Calculated properties

## bandylite (Cu[B(OH)4]Cl)
DFT-r2SCAN results
average self-force constant of Cu: 219 N/m
average self-force constant of H: 265 N/m
average self-force constant of B: 532 N/m
average self-force constant of O: 509 N/m
average self-force constant of Cl: 42 N/m